1. spinel cadmium indium oxide: PBEsol+D3(BJ) unit cell volume (Z = 8) 767.9 Å³
2. orthorhombic Ag₇Ga [Fmmm]: PET-OMAD-S (machine-learned potential) unit cell volume 527.4 Å³, number of formula units Z 4
3. NaAgF2 [P4/mmm]: PET-MAD-S 1.6 (machine-learned potential) unit cell volume (Z = 1) 56.20 Å³
4. monoclinic Ca₃MgPAsI₂ [Pm]: LDA unit cell volume (Z = 1) 217.4 Å³
5. cubic LiReO₄ (lithium rhenate(VII)) [Fd3̄m]: r2SCAN unit cell volume 652.5 Å³, number of formula units Z 8, volume per atom 13.59 Å³
6. tetragonal TiSn₂ [I4/mmm]: r2SCAN+rVV10+SOC unit cell volume (6 atoms) 124.4 Å³
7. trippkeite (copper(II) metaarsenite): HSE06 unit cell volume 438.8 Å³, number of atoms in the cell 28, volume per atom 15.67 Å³
8. monoclinic Lu₄Te₂SeS [P2/m]: SOGGA unit cell volume 183.6 Å³, number of atoms in the cell 8
9. orthorhombic SrAgZnAl₂ [Imm2]: PBEsol unit cell volume (10 atoms) 209.4 Å³
10. orthorhombic YSe₂ (yttrium diselenide) [Immm]: revTPSS unit cell volume 292.1 Å³, number of atoms in the cell 12
11. hexagonal MnRu₃ [P6₃/mmc]: OFR2 unit cell volume 103.4 Å³, number of formula units Z 2, volume per atom 12.93 Å³
12. In3GaO6 [R3]: PBE unit cell volume (hexagonal axes) 372.3 Å³, number of formula units Z 3